Calculated properties

SrMg2Ga2N4 (space group No. 8) by r²SCAN -> Sr RMS displacement per axis at 298 K 0.086 Å, Mg RMS displacement per axis at 298 K 0.072 Å, Ga RMS displacement per axis at 298 K 0.063 Å, N RMS displacement per axis at 298 K 0.072 Å
beta-chromium orthophosphate by r²SCAN+U -> Cr RMS displacement per axis at 298 K 0.057 Å, P RMS displacement per axis at 298 K 0.055 Å, O RMS displacement per axis at 298 K 0.071 Å
Cu3Au-type ScIr3 by r²SCAN -> Sc RMS displacement per axis at 298 K 0.069 Å, Ir RMS displacement per axis at 298 K 0.061 Å
CuMnTeO6 (space group No. 102) by r²SCAN+U -> Cu RMS displacement per axis at 298 K 0.063 Å, Mn RMS displacement per axis at 298 K 0.058 Å, Te RMS displacement per axis at 298 K 0.053 Å, O RMS displacement per axis at 298 K 0.077 Å
CuAlTeSe (space group No. 9) by r²SCAN -> Cu RMS displacement per axis at 298 K 0.128 Å, Al RMS displacement per axis at 298 K 0.100 Å, Te RMS displacement per axis at 298 K 0.096 Å, Se RMS displacement per axis at 298 K 0.097 Å
SrMn2(PO4)2 (space group No. 148) by r²SCAN+U -> Sr RMS displacement per axis at 298 K 0.116 Å, Mn RMS displacement per axis at 298 K 0.089 Å, P RMS displacement per axis at 298 K 0.073 Å, O RMS displacement per axis at 298 K 0.096 Å
CuMgRhF6 (space group No. 102) by r²SCAN -> Cu RMS displacement per axis at 298 K 0.105 Å, Mg RMS displacement per axis at 298 K 0.089 Å, Rh RMS displacement per axis at 298 K 0.076 Å, F RMS displacement per axis at 298 K 0.113 Å
caesium tetrachlorocuprate (Cs2CuCl4) (space group No. 62) by r²SCAN+rVV10 -> Cs RMS displacement per axis at 298 K 0.185 Å, Cu RMS displacement per axis at 298 K 0.155 Å, Cl RMS displacement per axis at 298 K 0.196 Å
BaNiMo2O8 (space group No. 148) by r²SCAN+U -> Ba RMS displacement per axis at 298 K 0.124 Å, Ni RMS displacement per axis at 298 K 0.088 Å, Mo RMS displacement per axis at 298 K 0.087 Å, O RMS displacement per axis at 298 K 0.114 Å
Co2NbGa (space group Fm-3m) by r²SCAN -> Co RMS displacement per axis at 298 K 0.067 Å, Nb RMS displacement per axis at 298 K 0.056 Å, Ga RMS displacement per axis at 298 K 0.065 Å
FeB-type HfB (space group Pnma) by r²SCAN -> Hf RMS displacement per axis at 298 K 0.049 Å, B RMS displacement per axis at 298 K 0.066 Å
MoRuP (space group No. 62) by r²SCAN -> Mo RMS displacement per axis at 298 K 0.059 Å, Ru RMS displacement per axis at 298 K 0.053 Å, P RMS displacement per axis at 298 K 0.060 Å
RbLaSe2 (space group R-3m) by r²SCAN+rVV10 -> Rb RMS displacement per axis at 298 K 0.134 Å, La RMS displacement per axis at 298 K 0.097 Å, Se RMS displacement per axis at 298 K 0.105 Å
Ba2Mn(PO4)2 (space group No. 14) by r²SCAN+U -> Ba RMS displacement per axis at 298 K 0.106 Å, Mn RMS displacement per axis at 298 K 0.098 Å, P RMS displacement per axis at 298 K 0.089 Å, O RMS displacement per axis at 298 K 0.128 Å
Li2CrCl4 (space group No. 15) by r²SCAN+U -> Li RMS displacement per axis at 298 K 0.170 Å, Cr RMS displacement per axis at 298 K 0.127 Å, Cl RMS displacement per axis at 298 K 0.134 Å
CoAsO4 (space group No. 109) by r²SCAN+U -> Co RMS displacement per axis at 298 K 0.046 Å, As RMS displacement per axis at 298 K 0.049 Å, O RMS displacement per axis at 298 K 0.064 Å
SnSi2As4 (space group No. 111) by r²SCAN -> Sn RMS displacement per axis at 298 K 0.096 Å, Si RMS displacement per axis at 298 K 0.097 Å, As RMS displacement per axis at 298 K 0.100 Å